When the (100) surface of MgZn2SSe2 in Imm2 (9.9 Å film) is calculated with N12 (remark: doubtful: it includes the strain energy of another functional's geometry), the surface energy per unit area is 0.34 J/m^2. We ran r2SCAN+D4 on the (001) surface of Ta2NbSe2S4 in Cm and found that its surface energy per unit area is 0.14 J/m^2. When the (103) face of tetragonal Au$_{2}$CoPb$_{8}$Pd$_{6}$Zr$_{8}$ in P$\bar{4}$2m, tetragonal is calculated with GGA-PBEsol, the surface energy per unit area is 1.44 J/m^2. We ran r²SCAN on the (201) face of orthorhombic PdRhSn in Pnma, orthorhombic and found that its surface energy per unit area is 1.41 J/m^2. When the (110) face of monoclinic H$_{2}$HfSe$_{2}$ in C2/m, monoclinic (13.2 Å thick film) is calculated with HSE, the surface energy per unit area is 0.34 J/m^2. We ran r²SCAN on the (112) face of tetragonal Be$_{2}$P$_{4}$SiSn in I$\bar{4}$, tetragonal (remark: may be polar) and found that its surface energy per unit area is 1.20 J/m^2. When the (110) face of tetragonal Rh$_{5}$Sc$_{4}$Zr in P4/mmm, tetragonal (6.8 Å thick film) is calculated with optB88-vdW (remark: doubtful: it includes the strain energy of another functional's geometry), the surface energy per unit area is 1.78 J/m^2. We ran GGA-PBEsol on the (010) face of orthorhombic IrSiY$_{2}$ in Amm2, orthorhombic (8.3 Å thick film) and found that its surface energy per unit area is 1.45 J/m^2. When the (01$\bar{1}$1) face of trigonal GeO$_{6}$Si$_{2}$ in P3$_{2}$, trigonal is calculated with r²SCAN (remark: may be polar), the surface energy per unit area is 1.44 J/m^2. When the (112) face of orthorhombic Hf$_{3}$Os in Immm, orthorhombic is calculated with r²SCAN, the surface energy per unit area is 2.06 J/m^2. We ran r²SCAN on the (1 0 1) ErNi2B2 surface in C2/c (outermost layer NiB, subsurface Er) and found that its surface energy per unit area is 2.47 J/m^2. When the (100) face of tetragonal CoGaPtTi in I$\bar{4}$m2, tetragonal (7.7 Å thick film) is calculated with PET-OMat-S (machine-learned potential), the surface energy per unit area is 1.94 J/m^2.